Computed values

Task: estimate the r2SCAN result for Cd4OF6 [P42/nmc, no. 137] (remark: without LO-TO splitting).
Answer: maximum zone-center phonon frequency (no LO-TO splitting) 490 1/cm

Q: What does r2SCAN give for K2CaPuO6 [Fm-3m, no. 225]?
A: The number of electrons in occupied 2p states per O atom is 4.7 and the oxygen 2p band centre (filled states only, valence band top at zero) is -1.79 eV.

Task: estimate the r2SCAN result for the 121Sb Mössbauer spectrum of BaPd2SnSb [P21/m, no. 11].
Answer: antimony isomer shift referenced to InSb 0.89 mm/s, antimony nuclear quadrupole coupling e²Qq -3.07 mm/s, Sb-site Vzz 7.01 ×10²¹ V/m² and EFG asymmetry (Sb) 0.11

Q: What does r²SCAN+rVV10 give for CaSn2Te3 [P-3m1, no. 164]?
A: The energy above the convex hull is 41 meV/atom, the cohesive energy per atom is 3.57 eV atom⁻¹, the density is 5.67 g/cm3 and the E_form (SOC) is -0.777 eV atom⁻¹.

Q: What does r²SCAN+rVV10 with HSE06 band edges give for P-6m2 NbN(10-10) on Amm2 KNbO3(010), fit 3 (remark: this method failed a lab check: a barrier's change between two metals on one substrate)?
A: The Schottky barrier height for electrons is -0.167 eV and the Schottky barrier height for holes is 3.46 eV.

Q: What does HSE06 give for a complex of a substitutional Al impurity at the Ge site and a substitutional Al impurity at the Ge site in hexagonal GeO2?
A: The double acceptor level (2-/-) above Ev is 3.08 eV and the double acceptor level (2-/-) below Ec is 2.38 eV.

Task: estimate the SOGGA result for the (001) surface of Pd8CuGe2 [Immm] (17.2 Å film) (remark: doubtful: it includes the strain energy of another functional's geometry).
Answer: E_surf 1.83 J/m^2

Q: What does r²SCAN+U+rVV10 give for LiTl3Mn2Br9 [P-3m1, no. 164]?
A: The EF-referenced center of mass of the occupied Br 4p partial DOS is -2.02 eV.

Q: What does r2SCAN give for SrLaAu2 [P4/mmm, no. 123]?
A: The ρλ product along the least favorable axis is 11.0 ×10⁻¹⁶ Ω m².

Task: estimate the r²SCAN shifted to the HSE06 gap + SOC result for Bi3GaS6 [Cmc21].
Answer: long-wavelength index of refraction 3.46, ion-clamped dielectric constant 12.0, refractive index at 589 nm 4.58, birefringence in the long-wavelength limit 0.089, birefringence (λ = 589 nm) 0.102 and absorption threshold for vertical transitions at α = 1 μm⁻¹ 1.68 eV

Q: What does r2SCAN give for AlRhZrO5 [Pbca]?
A: The formation energy per atom is -2.66 eV atom⁻¹.

Task: estimate the r2SCAN result for LaMnRhGe2 [I-4m2, no. 119].
Answer: B0 107 GPa

Q: What does HSE06 give for CdIn2SnAs4 [I-42m]?
A: The electron effective mass is 0.02 m0.

Task: estimate the r²SCAN+rVV10 result for ordered SrSe0.2S0.8 [C2/m, no. 12].
Answer: mean on-site force constant Φii of Sr 85 N/m, mean on-site force constant Φii of Se 86 N/m and mean on-site force constant Φii of S 79 N/m

Task: estimate the r2SCAN result for PdAuSb4 [P21/c, no. 14].
Answer: optical dielectric constant (real part, 633 nm) -0.04 and optical dielectric constant (imaginary part, 633 nm) 35

Task: estimate the r2SCAN result for SrCaAuAl [Amm2, no. 38] (same cell size and shape as SrCaAuZn).
Answer: DOS near EF (about ±0.2 eV) 0.792 states/eV per atom, ⟨vF⟩ 4.292 10⁵ m/s, direction-averaged ωp 4.296 eV and ρ × λ (directional average) 14.31 10⁻¹⁶ Ω m²

Task: estimate the r2SCAN result for Ba2CeYTi2N6 [P-1, no. 2].
Answer: density 5.58 g/cm3, energy relative to the most stable decomposition products 26 meV/atom and cohesive energy per atom 5.79 eV atom⁻¹

Q: What does r2SCAN give for FeNi12Zn3 [P4/mmm, no. 123]?
A: The electronic DOS at the Fermi energy is 0.64 per eV per atom.

Q: What does r²SCAN + SOC give for Li2AuTl [F-43m, no. 216] (remark: The undoped crystal's own electrons and holes change the coefficient by 10 μV/K or more up to 10²¹ per cm³ at 300 K, up to 10²¹ at 600 K and up to 10²¹ at 900 K, and the second set's often at heavier doping and lower temperature too. Those values, of which some even have their sign reversed, hang on the overlap, and on giving electrons and holes the same relaxation time. r2SCAN can close a real gap. HSE06 gives these bands no gap)?
A: The intrinsic Seebeck coefficient at 300 K with DOS scattering is -2 μV K⁻¹, the intrinsic Seebeck coefficient at 600 K with DOS scattering is -4 μV K⁻¹ and the intrinsic Seebeck coefficient at 900 K with DOS scattering is -7 μV K⁻¹.

Task: estimate the r2SCAN result for Ag3Ga [Pmmn, no. 59].
Answer: ε2 at 3 eV excluding the intraband (Drude) term 8.0 and ε2 at 5 eV excluding the intraband (Drude) term 4.2

Q: What does r²SCAN+rVV10 give for CsAtCl2 [R-3m, no. 166]?
A: The ΔE(VB1–VB2) is 0.34 eV.

Q: What does r2SCAN give for Eu2MgVO6 [C2/m, no. 12]?
A: The ρλ product along the least favorable axis is 81.6 ×10⁻¹⁶ Ω m² and the current spin polarization is 100 %.

Q: What does r2SCAN give for Sr3Mg8Zn [R3m]?
A: The formation energy per atom is 0.00 eV atom⁻¹.

Task: estimate the PBEsol result for a two-dimensional crystal of TiSn3Se8 (uniaxially strained in-plane by +1.5%, normal to a shortest lattice vector).
Answer: DOS near EF (about ±0.2 eV) 0.174 states/eV per atom, strain energy 1.467 meV/atom and uniaxial stress as force per unit width (positive for tension) 0.772 N/m